DFT results

We ran DFT (r2SCAN) on Ca2CuGa3Ge4 (space group P-4m2) and found that its resistivity–mean free path product along the worst axis is 101 ×10⁻¹⁶ Ω m².
We ran DFT (r2SCAN) on Sr2Rh4InAs3 (space group P-4m2) and found that its resistivity–mean free path product along the worst axis is 31.6 ×10⁻¹⁶ Ω m².
When AgS (space group Cmcm, no. 63) is calculated with DFT (r2SCAN), the resistivity–mean free path product along the worst axis is 276 ×10⁻¹⁶ Ω m².
When Co3CuNi3 (space group P6_3/m, no. 176) is calculated with DFT (r2SCAN), the resistivity–mean free path product along the worst axis is 10.6 ×10⁻¹⁶ Ω m² and the spin polarization of the current is 86 %.
We ran DFT (r2SCAN) on Mg9Rh4Sc11 (space group Cmmm, no. 65) and found that its resistivity–mean free path product along the worst axis is 27.9 ×10⁻¹⁶ Ω m² and its spin polarization of the current is -6 %.
When GaY2 (space group I4/mcm, no. 140) is calculated with DFT (r2SCAN), the resistivity–mean free path product along the worst axis is 26.4 ×10⁻¹⁶ Ω m².
When La2Ni2Ru (space group C2/c, no. 15) is calculated with DFT (r2SCAN), the resistivity–mean free path product along the worst axis is 28.0 ×10⁻¹⁶ Ω m².
We ran DFT (r2SCAN) on CuIn2La8 (space group C2/m, no. 12) and found that its resistivity–mean free path product along the worst axis is 39.9 ×10⁻¹⁶ Ω m².
We ran DFT (r2SCAN) on As2CoFeZr4 (space group Pm, no. 6) and found that its resistivity–mean free path product along the worst axis is 61.2 ×10⁻¹⁶ Ω m².
When Fe2MgP2 (space group I4/mmm, no. 139) is calculated with DFT (r2SCAN), the resistivity–mean free path product along the worst axis is 48.4 ×10⁻¹⁶ Ω m².
When Co4Ge3InLa2 (space group P-4m2, no. 115) is calculated with DFT (r2SCAN), the resistivity–mean free path product along the worst axis is 28.5 ×10⁻¹⁶ Ω m² and the spin polarization of the current is 2 %.
When CaRh2Zn9 (space group I4_1/amd, no. 141) is calculated with DFT (r2SCAN), the resistivity–mean free path product along the worst axis is 18.4 ×10⁻¹⁶ Ω m².